Calculated properties

Rh₄AsP (No. 166) was studied in DFT (r2SCAN), where its distance to the convex hull equals 7 meV/atom, its cohesive energy equals 5.35 eV atom⁻¹, its N(EF) equals 0.32 per eV per atom, its γ_bare equals 4.56 mJ/(mol K²) and its crystallographic density Dx equals 9.78 g/cm³. Within DFT (r2SCAN), Na2Ca3Si3O10 (C2/c) is found to have a phonon entropy at 50 K of 14 J/(mol K), a phonon entropy at 100 K of 68 J/(mol K), a phonon entropy at 200 K of 202 J/(mol K), a phonon entropy at 298 K of 315 J/(mol K), a phonon entropy at 600 K of 571 J/(mol K) and a phonon entropy at 1000 K of 783 J/(mol K). La₂NiPd₄Sb₃ (No. 115) was studied in DFT (r2SCAN), where its distance to the convex hull equals 73 meV/atom, its cohesive energy equals 4.49 eV atom⁻¹, its N(EF) equals 0.57 per eV per atom, its γ_bare equals 13.4 mJ/(mol K²), its crystallographic density Dx equals 8.67 g/cm³ and its formation energy with SOC equals -0.833 eV atom⁻¹. RhPtSn₂ (No. 26) was studied in DFT (r2SCAN), where its distance to the convex hull equals 19 meV/atom, its cohesive energy equals 4.96 eV atom⁻¹, its N(EF) equals 0.23 per eV per atom, its γ_bare equals 2.20 mJ/(mol K²), its crystallographic density Dx equals 11.58 g/cm³ and its formation energy with SOC equals -0.523 eV atom⁻¹. Within DFT (r2SCAN), Y₄MnGa₁₂ (No. 229) is found to have a distance to the convex hull of 18 meV/atom, a cohesive energy of 3.73 eV atom⁻¹, a N(EF) of 0.26 per eV per atom, a γ_bare of 10.5 mJ/(mol K²) and a crystallographic density Dx of 6.57 g/cm³. molybdenum borocarbide (Mo2BC) (No. 63) was studied in r²SCAN, harmonic, where its upper-to-lower edge frequency ratio of the lowest phonon band gap (r2SCAN, 1 if no gap) equals 1.2, its r2SCAN ZPE equals 72.6 meV/atom and its vib. entropy (298 K, r2SCAN) equals 70.0 J/(mol K). The (001) surface of RuNbO4 (P-421m) (11.5 Å film) was studied in PBEsol+DMFT, where its electronic heat capacity coefficient equals 12.624 mJ/(mol K²). TaRu₄Ga₃ (No. 139) was studied in DFT (r2SCAN), where its distance to the convex hull equals 0.0 meV/atom, its cohesive energy equals 5.72 eV atom⁻¹, its N(EF) equals 0.46 per eV per atom, its γ_bare equals 8.72 mJ/(mol K²), its crystallographic density Dx equals 11.79 g/cm³ and its formation energy with SOC equals -0.515 eV atom⁻¹.